Computed values

When niobium oxydibromide (C2, No. 5) (temp. 600 K) is calculated with r2SCAN+rVV10, the lattice thermal conductivity κL is 3.9 W/(m K), the phonon thermal conductivity of the isotopically pure crystal is 4.0 W/(m K), the lattice contribution to the thermal conductivity with 100 nm grains is 3.4 W/(m K), the lattice component of thermal diffusivity is 2.3 mm²/s, the isochoric volumetric heat capacity is 1.75 MJ/(m³ K) and the specific-heat-weighted anharmonic phonon linewidth in percent of frequency is 4.8.